Crystal, Symmetry, Functional, Y 4d partial density of states at the Fermi level per eV per Y atom, Fe 3d partial density of states at the Fermi level per eV per Fe atom, Sn 5s partial density of states at the Fermi level per eV per Sn atom, Sn 5p partial density of states at the Fermi level per eV per Sn atom
Y2FeSn6, Cmmm, r2SCAN, 0.51, 0.52, 0.031, 0.27